Simulation summary

DFT (r2SCAN) predicts that an amorphous Mg<sub>0.6</sub>La<sub>0.4</sub>O<sub>1.2</sub> gate dielectric on ML MoS<sub>2</sub> (remark: a learned potential made the glass; this method failed its lab check) has a volumetric mass density of the gate dielectric of 4.620 g/cm³ and a relative permittivity of the insulating film at optical frequencies of 3.540.
DFT (r2SCAN) gives an amorphous Si<sub>0.6</sub>Hf<sub>0.4</sub>O<sub>1.45</sub>N<sub>0.36</sub> gate dielectric on ML WS<sub>2</sub> (remark: a learned potential made the glass; this method failed its lab check) a volumetric mass density of the gate dielectric of 4.781 g/cm³ and a relative permittivity of the insulating film at optical frequencies of 3.080.